First-principles data

NbNiGe (I4/mmm), (001) surface, 12.9 Å film / r2SCAN / mean nearest-neighbor separation 2.503 angstrom / vertical distance between the film's topmost and bottommost nuclei 10.40 angstrom / minimum nearest-neighbour distance 2.406 angstrom
Mo2O3 (R-3c), +2% uniaxial strain along [11-20], other dimensions held / r2SCAN / mean nearest-neighbor separation 2.060 angstrom / minimum distance from O to its nearest neighbors 2.060 angstrom / distance from oxygen to the furthest atom in its first coordination sphere 2.144 angstrom
CdZn$_6$S$_7$ (R3m, rhombohedral), +3.6% shear strain between [11-20] and [0001] / HSE06 / mean nearest-neighbor separation 2.358 angstrom / minimum distance from S to its nearest neighbors 2.342 angstrom / distance from sulfur to the furthest atom in its first coordination sphere 2.535 angstrom
TiCuSiP (P4/nmm, tetragonal), on the lattice of ZrCuSiP / r2SCAN / mean nearest-neighbor separation 2.543 angstrom / ⟨d$_{NN}$⟩ (Ti site, 12-fold coordination) 2.889 angstrom
Co$_3$Al$_4$(0001) (R$\bar{3}$m, rhombohedral), 19.2 Å film / r2SCAN / mean nearest-neighbor separation 2.404 angstrom / vertical distance between the film's topmost and bottommost nuclei 17.55 angstrom / minimum nearest-neighbour distance 2.379 angstrom
AgPbSeF (P4/nmm, tetragonal), -1.5% biaxial strain in the (001) plane, other dimensions held / r2SCAN / mean nearest-neighbor separation 2.647 angstrom / minimum distance from F to its nearest neighbors 2.526 angstrom / distance from fluorine to the furthest atom in its first coordination sphere 2.526 angstrom
Sc$_4$AgIn$_2$Ga(10$\bar{1}$0) (R$\bar{3}$m, rhombohedral), 4.2 Å film / r2SCAN / mean nearest-neighbor separation 2.835 angstrom / vertical distance between the film's topmost and bottommost nuclei 3.366 angstrom / minimum nearest-neighbour distance 2.705 angstrom
Zr2Sn (Pnma), (001) surface, 18.2 Å film / r2SCAN / mean nearest-neighbor separation 2.985 angstrom / vertical distance between the film's topmost and bottommost nuclei 16.89 angstrom / minimum nearest-neighbour distance 2.894 angstrom
Ca$_2$Pd$_2$Bi(010) (C2/c, monoclinic), 11.3 Å film / r2SCAN / mean nearest-neighbor separation 2.785 angstrom / vertical distance between the film's topmost and bottommost nuclei 9.781 angstrom / minimum nearest-neighbour distance 2.639 angstrom
NiPt(11$\bar{2}$0) (P3m1, trigonal), 8.0 Å film / PBEsol / mean nearest-neighbor separation 2.465 angstrom / vertical distance between the film's topmost and bottommost nuclei 6.716 angstrom / minimum nearest-neighbour distance 2.333 angstrom
CoNi3Si4 (Pmc21), -4.5% biaxial strain in the (001) plane, other dimensions held / r2SCAN / mean nearest-neighbor separation 2.209 angstrom / minimum distance from Ni to its nearest neighbors 2.217 angstrom / distance from nickel to the furthest atom in its first coordination sphere 2.666 angstrom
MnGeS$_4$ (C2/m, monoclinic), ultrathin sheet, 2 layers / r2SCAN+rVV10 / mean nearest-neighbor separation 2.355 angstrom / out-of-plane distance between the outermost atoms 8.483 angstrom / mean layer spacing 5.779 angstrom
Bi$_2$GeO$_5$ (Cmc2$_1$, orthorhombic), +3% biaxial strain in the (001) plane, other dimensions held / r2SCAN / mean nearest-neighbor separation 1.961 angstrom / minimum distance from Ge to its nearest neighbors 1.749 angstrom / distance from germanium to the furthest atom in its first coordination sphere 1.802 angstrom
GaAl$_3$As$_4$ (R3m, rhombohedral), -3% biaxial strain in the (0001) plane, other dimensions held / PBEsol / mean nearest-neighbor separation 2.404 angstrom / minimum distance from Ga to its nearest neighbors 2.402 angstrom / distance from gallium to the furthest atom in its first coordination sphere 2.418 angstrom
NbInS2 (P-6m2), (11-20) surface, 4.9 Å film / r2SCAN / mean nearest-neighbor separation 2.528 angstrom / vertical distance between the film's topmost and bottommost nuclei 3.687 angstrom / minimum nearest-neighbour distance 2.352 angstrom
BaSrGa$_4$O$_8$ (P1, triclinic), on the lattice of BaSrAl4O8 / PBEsol / mean nearest-neighbor separation 1.928 angstrom / ⟨d$_{NN}$⟩ (Ga site, 4-fold coordination) 1.836 angstrom